Computed values

According to r2SCAN+rVV10, IrSbSe₄ [C2/m] (calculated at 600 K) has a v_median of heat carriers along the axis of smallest κ of 0.78 km s⁻¹ and a τ_median of heat carriers along the axis of smallest κ of 37 ps.
According to r²SCAN, intermetallic Zr₃Pd₂Pt [P2₁/m] has a product of resistivity and electron mean free path along the least favourable axis of 26.9 ×10⁻¹⁶ Ω m².
At the r2SCAN+U level, Mn₃SiO₄F₂ [Pnma] shows a specific heat at constant volume at 298 K of 0.652 J/(g K).
According to HSE, the As vacancy in K₃AlAs₂ (potassium aluminum arsenide) [P-1] (site multiplicity 2, Wyckoff letter i, coordinates 0.13, 0.91, 0.54) (remark: further charges may be stable) has an ε(3+/2+) − Ev of 0.23 eV, an Ec − ε(3+/2+) of 0.93 eV, an ε(2+/1+) − Ev of 0.58 eV, an Ec − ε(2+/1+) of 0.57 eV, an ε(1+/0) − Ev of 1.12 eV and an Ec − ε(1+/0) of 0.03 eV.
According to r²SCAN, Ru2Pt3Ag [P4/mmm] (remark: without LO-TO splitting) has a highest phonon wavenumber at q = 0 (without LO–TO splitting) of 212 cm⁻¹.
At the r2SCAN+U level, MnAlIrO6 [P-31c] (at 300 K) shows a frequency at 50% cumulative lattice thermal conductivity of 91 cm⁻¹ and a frequency at 90% cumulative lattice thermal conductivity of 245 cm⁻¹.
At the r²SCAN level, intermetallic CoZn₂ [Cmcm] shows a volume of 12.4 Å³ per atom.
According to r2SCAN+rVV10, Ba4NTe2 [I4/mmm] has a L* (CIELAB colour) of 45, a CIELAB red-green coordinate a* of -4, a b* coordinate in CIELAB colour space of -8 and a C* value in CIELAB color space of 9.
At the r2SCAN+U level, Rb₄Ac₃PuO₈ (rubidium actinium plutonium oxide) [R-3m] shows a magnitude of the Pu spin magnetic moment with spin-orbit coupling of 4.31 μB.
According to r²SCAN, LiAg₅F₈ (lithium silver fluoride) [C2] has a net magnetic moment μ of 0.00 Bohr magnetons per atom.
According to GGA-PBEsol, a (100)-oriented Cs₂CuAuCl₂Br₄ surface [I4/mmm] (3.7-Å-thick slab) has a specific surface energy of 0.17 J m⁻².
At the r²SCAN level, SrB6 [Pm-3m] shows a pressure shift rate of the highest-frequency vibrational mode of 10.2 cm-1/GPa, a γi of the highest-frequency mode of 1.28, a lowest Grüneisen parameter among modes from 50 cm-1 upward of 0.15 and a bulk modulus B of 153 GPa.
According to HSE, SmCrS₃ (samarium chromium sulfide) [Pnma] (remark: 4f levels left out) has a theoretical Eg of 1.06 eV.
According to r2SCAN+rVV10, TlScGeSe₃ [P2₁/m] has a ⟨q_Bader⟩(Tl) of 0.60 e, a ⟨q_Bader⟩(Sc) of 1.79 e, a ⟨q_Bader⟩(Ge) of 0.59 e and a ⟨q_Bader⟩(Se) of -0.99 e.
At the r²SCAN level, BaGaGeH [P3m1] shows an average LO phonon energy of 37 meV.
According to HISS, Fe2Co2Ni5Au3 [Cm] has a net magnetic moment μ of 1.24 Bohr magnetons per atom.
According to r²SCAN, Ba2RhPdSn4 [Amm2] has a shear modulus G of 22.2 GPa, an E of 58.9 GPa, a lateral contraction ratio ν of 0.32, a density of 7.29 g/cm^3, a hydrostatic bulk modulus of 53.9 GPa and a universal anisotropy factor AU of 1.3.
At the r²SCAN level, a (10-14)-oriented surface of CsTa₃O₈ (cesium tantalum oxide) [R-3m] shows a surface ionization potential of 6.56 eV.
At the PBEsol0 level, Ga3Al3Sb2PAs3 [Cm] (+3% uniaxial strain along [100], other dimensions held) shows a theoretical minimum direct band gap of 2.221 eV.
According to r2SCAN+rVV10 with HSE06 band edges, S vacancy in Mg2CdSeS2 [Cmc21] (in the growth that favours it most) (remark: further charges may be stable) has a formation energy (charge +2, Fermi level at VBM) of -1.26 eV, a formation energy (charge +1, Fermi level at VBM) of 0.60 eV and a formation energy (charge 0, Fermi level at VBM) of 2.06 eV.
At the r2SCAN+rVV10 level, RbPuGeSe₃ [P2₁/m] shows a theoretical Eg^dir of 0.59 eV and a theoretical fundamental gap including spin–orbit effects of 0.38 eV.
At the r²SCAN level, intermetallic Y₃Pt₃In₂Sn [Amm2] shows a formation energy from the elements of -1.15 eV/atom.
At the r²SCAN level, intermetallic FePtGa [P6₃/mmc] (elements: metals) shows a ΔE for the lowest-energy site swap of two unlike atoms of 0.62 eV.
At the r2SCAN+rVV10 with HSE06 band edges level, antisite Sb on the As sublattice in ZnSnSbAs [Cc] (under the most favorable growth conditions for the defect) shows a formation energy (charge +1, Fermi level at VBM) of 0.67 eV and a formation energy (charge 0, Fermi level at VBM) of 0.12 eV.
According to r2SCAN+rVV10, Tl2HfSe3 [P21/m] has a one-dimensional rms displacement of Tl atoms at 0 K of 0.046 Å, a one-dimensional rms displacement of Hf atoms at 0 K of 0.035 Å and a one-dimensional rms displacement of Se atoms at 0 K of 0.044 Å.
At the optB88-vdW level, intermetallic Ti₃Ni₂Au₃ [P-62m] (remark: doubtful: the average over energy may be far from the value at the Fermi level itself, and can even change the other way) shows a density of states N(E) averaged over approximately EF ± 0.4 eV of 0.956 states/eV per atom.
At the r²SCAN level, intermetallic Ag₂Ga₇ [P-31m] shows a bare plasma frequency ωpl of 8.35 eV, an rms Fermi velocity ⟨v_F²⟩^(1/2) of 11.4 ×10⁵ m/s, a λ × ρ0 of 8.61 ×10⁻¹⁶ Ω m², a smallest intraband plasma frequency of 7.52 eV, an ωp,max of 8.74 eV and a resistivity scaling figure of merit ρλ for the best axis of 8.09 ×10⁻¹⁶ Ω m².
According to GGA-PBEsol, CaAg₄P₂ (calcium silver phosphide) [Cmmm] (ε_biax = -1.6% in the (001) plane) (remark: without LO-TO splitting) has a highest phonon wavenumber at q = 0 (without LO–TO splitting) of 416 cm⁻¹.
According to HSE06 with spin–orbit coupling, n-type conduction in ordered Na₀.₅Li₂.₅Sn₂ [R3m] has a thermoelectric power at 600 K and a carrier density of 1e+18 cm⁻³ of -16 μV K⁻¹, a thermoelectric power at 600 K and a carrier density of 1e+19 cm⁻³ of -16 μV K⁻¹, a thermoelectric power at 600 K and a carrier density of 1e+20 cm⁻³ of -17 μV K⁻¹ and a thermoelectric power at 600 K and a carrier density of 1e+21 cm⁻³ of -15 μV K⁻¹.
According to HSE, Cs2Tl3F5 [C2/m] has a theoretical Eg of 3.52 eV.
At the HSE level, substitutional C on the O site neighboring substitutional Hf on the Zr site in monoclinic ZrO₂ (remark: C_O–Hf_Zr(+6) may not be converged) shows an ε(6+/4+) − Ev of 2.51 eV and an Ec − ε(6+/4+) of 2.70 eV.
At the r²SCAN level, intermetallic MnGa₃ [P4₂/mnm] shows an energy gain ΔE of the spin-spiral (SS) state vs. the lowest collinear state of 0.0 meV per magnetic atom, a canting angle from collinear alignment of the spin spiral's closest spins that rotate relative to each other of 0.00 ° and a spin-spiral twist rate q of 0 ° per nm.